DFT results

hexagonal CaAgAs in P-62m, #189; LDA; volume of the unit cell (Z = 3): 180.1 Å³; volume per atom: 20.02 Å³
orthorhombic Sr3Nb2O7 in Cmcm, #63; r2SCAN; volume of the unit cell (48 atoms): 671.0 Å³
trigonal InB5N5P in P3m1, #156; PBE+D3(BJ); volume of the unit cell: 124.8 Å³; number of atoms in the cell: 12; volume per atom: 10.40 Å³
monoclinic Be2Si2PSb3 in C2, #5; PBEsol0+SOC; volume of the unit cell: 346.8 Å³; number of formula units Z: 2
monoclinic MgSn5 in C2/m, #12; r2SCAN; volume of the unit cell (12 atoms): 312.5 Å³
tetragonal BaSrAl2O5 in P4/mmm, #123; r2SCAN; volume of the unit cell: 112.4 Å³; number of formula units Z: 1
trigonal Hg6S3Se2Te in P3m1, #156; HISS; volume of the unit cell (Z = 1): 336.2 Å³
tetragonal Hf2Ru3Sn in P4/mmm, #123; r2SCAN; volume of the unit cell: 100.2 Å³; number of atoms in the cell: 6
TiSnO4 in Cmmm; HSE06; volume of the unit cell: 133.8 Å³; number of formula units Z: 2
tetragonal BaCaBi in I4/mmm, #139; PBE; volume of the unit cell: 471.8 Å³; number of atoms in the cell: 12
cubic AlAgCu4 in F-43m, #216; PBEsol; volume of the unit cell (24 atoms): 312.9 Å³; volume per atom: 13.04 Å³
monoclinic Sc2Ta4O2Se11 in C2/m, #12; r²SCAN+rVV10; volume of the unit cell: 877.4 Å³; number of formula units Z: 2
CaPr2YZn2 in P21/m; r2SCAN; volume of the unit cell: 340.0 Å³; number of atoms in the cell: 12
BN in Fm-3m; r²SCAN+rVV10; volume of the unit cell (8 atoms): 42.48 Å³; volume per atom: 5.310 Å³
tetragonal LaTaO4 in I-4m2, #119; PET-MAD-S 1.6 (machine-learned potential); volume of the unit cell: 193.9 Å³; number of formula units Z: 2
trigonal Ba3U2SnS9 in P-3m1, #164; r²SCAN+rVV10; volume of the unit cell: 413.9 Å³; number of formula units Z: 1